First-principles data

## cubic lithium antimonide
optPBE-vdW results
unit cell volume: 283.4 Å³
number of atoms in the cell: 16
volume per atom: 17.71 Å³

## hafnium monosilicide in Cmmm
DFT (PBEsol) results
unit cell volume: 68.35 Å³
number of formula units Z: 2
volume per atom: 17.09 Å³